Calculated properties

compound & symmetry & case & method & remark & result & experiment \\
\hline
CrB-type calcium monosilicide & Cmcm & ε$_{biax}$ = +1.6% in the (001) plane & PBE+D3 & - & density of states N(E) averaged over approximately E$_{F}$ ± 0.2 eV 0.434 states/eV per atom; average electron speed at the Fermi level 4.005 10⁵ m/s; E$_{strain}$ 4.455 meV/atom; ⟨σ$_{∥}$⟩ (tension positive) 1.846 GPa & - \\
NaInTe$_{2}$ & I4/mcm & - & HSEsol & - & calculated smallest valence-to-conduction band separation at the same k-point 1.54 eV; theoretical density 5.39 g/cm^3; ΔE vs. competing phases -38 meV/atom & - \\
KH2PO2 & C2/c & - & DFT-PBE & - & theoretical density 1.86 g/cm^3; cohesive energy E$_{c}$ 3.86 eV/atom & - \\
Y$_{3}$O$_{4}$Cl & P4/mmm & - & DFT-r2SCAN & - & theoretical density 4.53 g/cm^3; cohesive energy E$_{c}$ 6.66 eV/atom & - \\
lead tungstate & P2/c & - & r2SCAN+rVV10 & - & formation energy -2.08 eV/atom & PbWO4 (tetragonal, I41/a): formation enthalpy -1121 kJ/mol, or -1.936 eV/atom \\
BaCa$_{2}$Bi$_{2}$ & P$\bar{3}$m1 & - & r2SCAN+rVV10 & - & theoretical density 5.26 g/cm^3; ΔE vs. competing phases -28 meV/atom; cohesive energy E$_{c}$ 3.48 eV/atom & - \\
TiAgPt$_{2}$ & P$\bar{6}$m2 & - & PET-OMat-S (machine-learned potential) & without LO-TO splitting & highest optical phonon frequency at Γ 284 cm⁻¹ & - \\
Li$_{3}$La$_{2}$N$_{3}$ & R$\bar{3}$m & - & DFT-r2SCAN & - & calculated smallest valence-to-conduction band separation at the same k-point 1.15 eV & - \\
YInN$_{2}$ & P$\bar{4}$m2 & - & DFT-PBE & - & cell volume per atom 17.2 A^3/atom & - \\
MgIr$_{4}$Al$_{3}$ & P4/mmm & - & DFT-r2SCAN & - & phonon-limited resistivity at room temperature along the most conductive direction (r2SCAN) 1.57 uOhm cm; maximum-to-minimum directional resistivity ratio from the r²SCAN functional 1.06; Ziman resistivity ρ$_{e}$-ph at T = 77 K (r²SCAN) 0.22 uOhm cm; r2SCAN phonon-limited TCR at room temperature 0.39 % per K; Drude relaxation time at room temperature (r2SCAN) 84.7 fs; ħω_p (r²SCAN) 5.96 eV & - \\
K$_{2}$MgC$_{2}$O$_{6}$ & R$\bar{3}$m & - & WC & doubtful: it includes the strain energy of another functional's geometry & formation energy -1.97 eV/atom & - \\
Li$_{4}$PdHg$_{2}$Cd & R$\bar{3}$m & - & DFT-r2SCAN & - & cell volume per atom 16.2 A^3/atom & - \\
tin antimonide & P$\bar{3}$m1 & - & r2SCAN+rVV10 & - & calculated bandgap 0.00 eV & SnSb (phase not stated): band gap 0 eV (a metal, no gap) \\
LiOH·H$_{2}$O & Ama2 & - & r2SCAN+rVV10 & - & calculated bandgap 5.54 eV & - \\
ZrTi$_{3}$Fe$_{8}$ & P$\bar{4}$m2 & double counting: fixed, kelvin: 600 & PBEsol+DMFT at 600 K with a fixed double counting & - & minimum of the magnetic-ion character at the VBM and at the CBM (DMFT, 0 if gapless or if the gap is set by a wide band) 0.0 % & - \\
Zn$_{2}$P$_{2}$SeS$_{5}$ & P$\bar{1}$ & (001) surface plane & HSE06, with the vacuum from r2SCAN+rVV10 & - & surface ionisation potential at the HSE06 level 6.46 eV; surface electron affinity (EA) from the HSE06 hybrid functional 3.39 eV & - \\
Ba2ZnAlGe2 & P3m1 & - & isotropic Eliashberg theory in PBEsol & - & T$_{c}$ (isotropic Migdal–Eliashberg) 4.5 K & - \\
Al$_{2}$SiO$_{2}$N$_{2}$ & R3m & - & DFT-r2SCAN & - & formation energy -2.18 eV/atom & - \\
TaNb$_{6}$Bi & Pm$\bar{3}$ & - & anisotropic Eliashberg theory in PBEsol & - & critical temperature within the anisotropic Migdal–Eliashberg formalism 0.4 K & - \\
lead bismuth oxyiodide & I4mm & - & HSE06 with spin-orbit coupling & - & valley splitting at the valence band maximum (HSE06) 24 meV; difference between the minimum direct gap and the fundamental gap (HSE06+SOC) 0.11 eV & - \\
CsTaWO6 & Ima2 & - & DFT-r2SCAN & - & theoretical density 7.00 g/cm^3; ΔE vs. competing phases -42 meV/atom; cohesive energy E$_{c}$ 6.47 eV/atom & - \\
Tc2Pt & R-3m & - & isotropic Eliashberg theory in PBEsol & - & T$_{c}$ (isotropic Migdal–Eliashberg) 0.2 K & - \\
Na$_{2}$Cu$_{2}$IrO$_{6}$ & C2/m & - & DFT-r2SCAN & - & maximum local magnetic moment 0.85 μB; saturation magnetisation μ_0M_s 0.00 T; energy by which FM order is favored over the best competing order -26.7 meV per magnetic atom & - \\
BiSbTe$_{3}$ & R$\bar{3}$m & ultrathin sheet, 2 layers thick & PET-OMat-S+D3(BJ) (machine-learned potential) & - & energy of cleavage 0.42 J/m2 & - \\
barium digermanide & Cmcm & - & DFT-r2SCAN & - & theoretical density 5.40 g/cm^3; cohesive energy E$_{c}$ 3.60 eV/atom; density of states at the Fermi level 0.642 per eV per atom & BaGe2 (orthorhombic BaSi2 type, Pnma): density 5.14 g/cm³ \\
Pb2FeWO6 & P21/c & - & r2SCAN+rVV10 & - & magnetization M 0.40 μB/atom & - \\
Ag$_{2}$AuGe & F$\bar{4}$3m & - & DFT-PBEsol & - & lowest Γ-point phonon frequency excluding acoustic modes (imaginary reported as negative) 91.82 cm⁻¹ & - \\
antifluorite sodium selenide & Fm$\bar{3}$m & ε$_{biax}$ = -2% in the (110) plane & DFT (LDA) & - & calculated min. direct gap 2.140 eV & - \\
NdPtAsO & P4/nmm & - & r2SCAN+rVV10 & 4f levels left out & calculated bandgap 0.00 eV & - \\
layered α-lithium aluminate & - & - & DFT-PBEsol & - & K$_{0}$ 148 GPa & - \\
BaCoRuAs2 & I-4m2 & (001) surface, no spin & r2SCAN+rVV10 & - & γ$_{surf}$ 0.89 J/m2 & - \\
Tl$_{2}$BrCl & Fm$\bar{3}$m & - & r2SCAN+rVV10 & without LO-TO splitting & highest optical phonon frequency at Γ 119 cm⁻¹ & - \\